DFT results

- α-BaZrP<sub>2</sub>O<sub>8</sub>: MACE-MPA-0 (machine-learned potential) unit cell volume 378.6 Å³, number of formula units Z 2, volume per atom 15.77 Å³
- ordered Ta<sub>0.5</sub>Nb<sub>0.5</sub>C (C2/m, #12): SevenNet-0 (machine-learned potential) conventional cell volume (24 atoms) 272.3 Å³, volume per atom 11.35 Å³
- MgGa<sub>2</sub>Se<sub>4</sub> (P2/m, #10): r²SCAN+rVV10 unit cell volume (7 atoms) 171.4 Å³, volume per atom 24.48 Å³
- BaCuAlH<sub>6</sub> (F-43m, #216): r²SCAN+D4 unit-cell volume 415.6 Å³, number of atoms in the cell 36, volume per atom 11.54 Å³
- Ag<sub>4</sub>CdHgSi<sub>2</sub>Se<sub>2</sub>Te<sub>6</sub> (Cm, #8): r2SCAN meta-GGA volume of the conventional unit cell 959.7 Å³, number of formula units Z 2
- CuTaF<sub>8</sub> (C222<sub>1</sub>, #20): r²SCAN+rVV10 volume of the unit cell (Z = 4) 532.0 Å³, volume per atom 13.30 Å³
- B2 CoAl: DFT-LDA cell volume 21.67 Å³, number of formula units Z 1
- HgVF<sub>5</sub> (C2/c, #15): PBE+U volume of the conventional unit cell (28 atoms) 441.3 Å³
- FeCoSn<sub>2</sub> (P2<sub>1</sub>, #4): DFT (PBEsol) unit-cell volume 122.8 Å³, number of formula units Z 2
- ordered ZnS<sub>0.5</sub>Te<sub>0.5</sub> (R3m, #160): SevenNet-l3i5 (machine-learned potential) cell volume (hexagonal axes) 299.5 Å³, number of atoms in the cell 12, volume per atom 24.96 Å³
- La2FeTe4 (Immm): r²SCAN+rVV10 conventional cell volume (154 atoms) 4495 Å³, volume per atom 29.19 Å³
- Hf2SnO6 (P-3m1): DFT (PBE) volume of the conventional unit cell (Z = 1) 99.50 Å³, volume per atom 11.06 Å³
- In<sub>2</sub>AlPAs<sub>2</sub> (I-4m2, #119): PET-OMAD-S (machine-learned potential) cell volume (12 atoms) 304.9 Å³, volume per atom 25.41 Å³
- Mg2SnPF3 (P4/mmm): DFT-LDA volume of the conventional unit cell (7 atoms) 118.0 Å³, volume per atom 16.86 Å³
- anatase-type SnO<sub>2</sub>: rigid-ion Morse (force field) conventional cell volume 158.7 Å³, number of atoms in the cell 12, volume per atom 13.23 Å³
- MgYScPt<sub>2</sub> (F222, #22): vdW-DF2 unit cell volume 445.5 Å³, number of formula units Z 4
- Ni6AuGe2 (P-3m1): r2SCAN meta-GGA unit-cell volume (27 atoms) 322.6 Å³
- RuRhCo<sub>6</sub> (Pmm2, #25): PET-OMat-S (machine-learned potential) cell volume (8 atoms) 94.32 Å³
- RbKHf6Ti9C12O6 (P-6c2): r2SCAN meta-GGA cell volume 858.9 Å³, number of formula units Z 2, volume per atom 12.27 Å³
- Y<sub>3</sub>AlTe<sub>6</sub> (R-3, #148): r2SCAN meta-GGA cell volume V (hexagonal axes, 30 atoms) 984.0 Å³
- Ga3AlSb4 (P-4m2): PET-MAD-S 1.6 (machine-learned potential) unit-cell volume 232.5 Å³, number of formula units Z 1
- LiMn<sub>11</sub>Ge<sub>11</sub>O<sub>33</sub>(CO<sub>3</sub>) (P1, #1): HSE06 hybrid DFT cell volume (60 atoms) 733.8 Å³
- SrO (P4/nmm, #129): DFT-LDA unit-cell volume (Z = 2) 61.90 Å³
- MoNi4Pt3 (I4/mmm): r2SCAN meta-GGA volume of the unit cell 206.6 Å³, number of formula units Z 2, volume per atom 12.91 Å³
- Sc<sub>2</sub>SiO<sub>5</sub> (C2/c, #15): HSE06 hybrid DFT conventional cell volume 1156 Å³, number of formula units Z 12, volume per atom 12.04 Å³
- Cd<sub>2</sub>SeS (Cmmm, #65): MACE-MPA-0 (machine-learned potential) unit cell volume 474.0 Å³, number of formula units Z 4, volume per atom 29.62 Å³
- Na<sub>3</sub>FeO<sub>3</sub> (P2<sub>1</sub>/c, #14): r2SCAN meta-GGA cell volume 375.2 Å³, number of atoms in the cell 28
- Mg<sub>2</sub>Hf<sub>5</sub>S<sub>8</sub> (P2/m, #10): r2SCAN meta-GGA volume of the conventional unit cell 273.6 Å³, number of formula units Z 1
- LaCoO<sub>3</sub> (C2/c, #15): HSE06 hybrid DFT unit cell volume 226.4 Å³, number of formula units Z 4, volume per atom 11.32 Å³
- Ti4ZnGeC2 (P-6m2): DFT (PBEsol) unit cell volume (8 atoms) 105.7 Å³, volume per atom 13.21 Å³
- U3BN (Cmcm): r²SCAN+rVV10 volume of the conventional unit cell (20 atoms) 336.8 Å³
- TiTa<sub>2</sub>W<sub>8</sub> (C2/m, #12): HSE06 hybrid DFT cell volume (Z = 2) 354.5 Å³, volume per atom 16.11 Å³